Computed values

With HSE06, we obtain for Al1 Ba1 Cu2 (R-3m) (uniaxially strained by +2.25% along [0001]) a theoretical band gap of 0.00 eV.
With r2SCAN, we obtain for Cr1 Fe5 (C2/m) a states at the Fermi level per eV per atom of its element (Cr 3d) of 0.70 and a states at the Fermi level per eV per atom of its element (Fe 3d) of 0.41.
With r2SCAN, we obtain for As2 Pd6 Zn1 (C2/m) a plasma frequency of 4.58 eV, a rms Fermi velocity of 5.43 ×10⁵ m/s, a resistivity times mean free path of 13.6 ×10⁻¹⁶ Ω m², a lowest plasma frequency of 3.99 eV, a highest plasma frequency of 4.92 eV and a resistivity times mean free path along best axis of 12.3 ×10⁻¹⁶ Ω m².
With r²SCAN+rVV10, we obtain for C4H10I3NZr (P-1) a quadrupole coupling size (Zr) of 44.6 MHz and a highest NQR line (Zr) of 12.4 MHz.
With r²SCAN with HSE06 band edges, we obtain for amorphous SiO2 with an In metal gate (remark: a learned potential made the glass; doubtful) a hole barrier of 5.394 eV.
Calculations on Cs1 Rb1 S1 Si1 Te2 (C2/m) with r²SCAN+rVV10 yield an energy above hull of 11 meV/atom, a cohesive energy of 3.41 eV/atom, a density of 3.78 g/cm³ and a formation energy with spin-orbit coupling of -0.985 eV/atom.
Calculations on jeppeite (K2Ti6O13) (C2/m) with r²SCAN+SOC yield a valence spin splitting of 0.00 meV, a valence spin splitting coefficient α of 0.00 eV Å, a conduction spin splitting of 0.00 meV and a conduction spin splitting coefficient α of 0.00 eV Å.
With LDA, we obtain for Nowotny–Juza LiCdP a formation energy of -0.50 eV per atom.
Calculations on Ca2 Cu1 O6 Te1 (P21/c) with r²SCAN+U yield a theoretical band gap of 1.70 eV.
With r2SCAN, we obtain for Ba1 O3 Rh1 (Pnma) a formation energy of -1.88 eV per atom.
With r2SCAN, we obtain for CaLaPd5Ge2 (P4/mmm) (remark: metallic, and in good metals electrons carry most of the heat) a bulk over shear modulus of 3.12, a longitudinal sound speed of 4.22 km/s, a transverse sound speed of 2.00 km/s, a mean sound speed of 2.25 km/s, a Debye temperature of 252 K and a minimum lattice thermal conductivity of 0.65 W/(m K).
Calculations on Bi1 Nb1 Os1 (F-43m) with mTASK yield a hole mass (harmonic mean over directions) of 0.486 m_e.
With r²SCAN+SOC, we obtain for electrons in WMo2Te4Se2 (P3m1) (remark: The undoped crystal's own electrons and holes change the coefficient by 10 μV/K or more up to 10¹⁸ per cm³ at 600 K and up to 10¹⁹ at 900 K, and the second set's often at heavier doping and lower temperature too. Those values hang on the gap, and on giving electrons and holes the same relaxation time. r2SCAN usually makes a gap too narrow. HSE06 gives these bands a gap of 0.71 eV) a Seebeck coefficient at 600 K (doping 1e+18 per cm³) of -386 μV/K, a Seebeck coefficient at 600 K (doping 1e+19 per cm³) of -324 μV/K and a Seebeck coefficient at 600 K (doping 1e+20 per cm³) of -134 μV/K.
With r2SCAN, we obtain for Fe3 Sb12 Zn1 (R-3) a net magnetic moment of 0.00 μB per atom.
Calculations on SrLa2HfO6 (R3) with r2SCAN yield a hole mass (in the ab plane) of 2.4 m_e and a hole mass (along c) of 6.8 m_e.
With r²SCAN+rVV10, we obtain for Ac3 Cs3 Pa1 S8 (R-3m) a nearest neighbours (Pa–S) of 2.77 Å, a nearest neighbours (Ac–S) of 2.97 Å and a nearest neighbours (Cs–S) of 3.54 Å.